Computed values

With r2SCAN+rVV10, we obtain for Cs2InBTe5 (P-1, triclinic) a cell volume (18 atoms) of 704.2 Å³ and a volume per atom of 39.12 Å³. Calculations on K2CaZnBi2 (Ibam) with r2SCAN+rVV10 yield a cell volume of 834.2 Å³ and a number of formula units Z of 4. With rVV10, we obtain for Pb5STe4 (R3m) (remark: doubtful: it relaxed to a cell whose proportions differ from the given one's by over 8%) a cell volume (hexagonal axes) of 1302 Å³ and a number of formula units Z of 3. Calculations on Co3CuO (cobalt copper oxide) (Pm-3m, cubic) with DFT (r2SCAN) yield a cell volume of 52.61 Å³ and a number of formula units Z of 1. With LAK, we obtain for MgBeSi2As4 (I-4, tetragonal) a cell volume (Z = 2) of 347.9 Å³. With hybrid DFT (HSE06), we obtain for TaNb2O7F (Cmmm) a cell volume (22 atoms) of 263.1 Å³. Calculations on SrCaN (strontium calcium nitride) (P2/m, monoclinic) with DFT (r2SCAN) yield a cell volume (Z = 2) of 161.8 Å³. With PET-MAD-S 1.6 (machine-learned potential), we obtain for AgNaF2 (R-3m) a cell volume (hexagonal axes) of 159.8 Å³, a number of formula units Z of 3 and a volume per atom of 13.32 Å³. With rVV10, we obtain for Nb3SnS8 (niobium tin sulfide) (P-3m1, trigonal) a cell volume (Z = 1) of 259.8 Å³. Calculations on BaCaAu2Bi2 intermetallic (P-3m1, trigonal) with DFT (r2SCAN) yield a cell volume (6 atoms) of 178.5 Å³. With r2SCAN+rVV10, we obtain for Rb3In2As3 (rubidium indium arsenide) (P-62m, hexagonal) a cell volume (Z = 1) of 276.5 Å³. With DFT (r2SCAN), we obtain for Lu5CN4 (P4/nmm, tetragonal) a cell volume (20 atoms) of 270.2 Å³. With PBE0, we obtain for Ca23ZnTi4O32 (Cmmm) a cell volume of 1652 Å³ and a number of atoms in the cell of 120. With MACE-MPA-0 (machine-learned potential), we obtain for Co3Si2 (R-3m) a cell volume (hexagonal axes) of 359.3 Å³, a number of formula units Z of 6 and a volume per atom of 11.98 Å³. With DFT-PBEsol, we obtain for platinum (Pt) a cell volume (4 atoms) of 59.89 Å³ and a volume per atom of 14.97 Å³. With DFT-PBE, we obtain for Ta3Mo3C4 (tantalum molybdenum carbide) (P3m1, trigonal) a cell volume of 247.3 Å³, a number of atoms in the cell of 20 and a volume per atom of 12.37 Å³. Calculations on AlIr2O6 (P42/mnm) with DFT (r2SCAN) yield a cell volume of 180.5 Å³ and a number of atoms in the cell of 18. With TPSS, we obtain for Ru2Ni (P-62m) a cell volume of 75.72 Å³ and a number of atoms in the cell of 6. Calculations on PtZn7Cd (Fmm2) with MACE-MPA-0 (machine-learned potential) yield a cell volume (36 atoms) of 551.3 Å³. Calculations on Cs3InAs2 (Ibam) with r2SCAN+rVV10 yield a cell volume of 944.9 Å³ and a number of formula units Z of 4. With vdW-DF-C09, we obtain for TiNiCuAl (F-43m) a cell volume (16 atoms) of 205.4 Å³. With MACE-MPA-0 (machine-learned potential), we obtain for GdSnN (gadolinium tin nitride) (P4/nmm, tetragonal) a cell volume (6 atoms) of 133.8 Å³. With TPSS, we obtain for PbGe (lead germanide) (F-43m, cubic) a cell volume of 264.9 Å³ and a number of atoms in the cell of 8. With r2SCAN+D4, we obtain for BiSbO3 (Pnma, orthorhombic) a cell volume of 346.2 Å³, a number of formula units Z of 4 and a volume per atom of 17.31 Å³.